[r²SCAN] NaLiSnS3 (space group Cc): total spin moment = 0.00 μB per formula unit
[GGA-PBE] tetragonal SrSiH₈ (space group I4̄m2, No. 119): total spin moment = 0.00 μB per formula unit
[r²SCAN] CsYCdSe3 (space group R3m): total spin moment = 0.00 μB per formula unit
[r²SCAN] rhombohedral Be₂TiO₄ (space group R3̄, No. 148): total spin moment = 0.00 μB per formula unit
[r2SCAN+U] tetragonal Sr₂FeO₃Cl (space group P4/nmm, No. 129): total spin moment = 0.00 μB per formula unit
[TASK] Rb2LiNiF6 (space group Fm-3m) (remark: another spin order may be lower): total spin moment = 0.98 μB per formula unit
[r2SCAN+rVV10] monoclinic RbMnNpS₄ (space group P2₁/m, No. 11): total spin moment = 7.0 μB per formula unit
[r²SCAN] monoclinic SrMoF₆ (space group C2, No. 5) (remark: another spin order may be lower): total spin moment = 2.0 μB per formula unit
[r²SCAN] orthorhombic Ru₃Pd (space group Pmmn, No. 59): total spin moment = 0.00 μB per formula unit
[r²SCAN] cubic TiMo₃N₃ (space group Pm3̄m, No. 221): total spin moment = 0.00 μB per formula unit
[r²SCAN] monoclinic SrCa₃Lu₈O₁₆ (space group Pm, No. 6): total spin moment = 0.00 μB per formula unit
[r²SCAN] orthorhombic Zr₄PS₅ (space group F222, No. 22): total spin moment = 0.00 μB per formula unit